{"compound": "SrLaIr", "space_group": "P3m1", "method": "r2SCAN+rVV10", "energy of exfoliation [meV/Å^2]": 44.3, "E_exfol/atom [meV per atom]": 228, "exfoliation energy from a more stable stacking [meV/Å^2]": 46.1, "monolayer density of states at the Fermi level [per eV per atom]": 0.74, "vacuum potential jump across the isolated layer [eV]": 0.31}
{"compound": "CrI3", "space_group": "R-3", "method": "r2SCAN+U+rVV10", "energy of exfoliation [meV/Å^2]": 13.9, "E_exfol/atom [meV per atom]": 72, "monolayer ionization energy [eV]": 6.12, "electron affinity (EA) of a single layer [eV]": 4.74}